CrEuTeO₆ (space group P-31c), temperature: 300 K | r2SCAN meta-GGA | cubic forces at classical thermal displacements percent of harmonic 14 | four phonon percent of heat carrying phonons scattering 3 | tunnelling percent of conductivity 3
NaInO₂ (sodium indate) (space group R-3m), temperature: 600 K | r2SCAN meta-GGA | cubic forces at classical thermal displacements percent of harmonic 28 | four phonon percent of heat carrying phonons scattering 13 | tunnelling percent of conductivity 6